trigonal TiSc (P-3m1) (superlattice, 2/2 stacking) was studied in GGA-PBEsol, where its unscreened plasma energy in the basal plane equals 3.107 eV, its c-axis unscreened plasma energy equals 3.466 eV, its directionally averaged resistivity–mean free path product equals 11.19 10⁻¹⁶ Ω m², its in-plane ρ0 × λ (⊥ c) equals 12.69 10⁻¹⁶ Ω m², its c-axis resistivity–mean free path product equals 9.040 10⁻¹⁶ Ω m² and its VRH Poisson's ratio equals 0.304.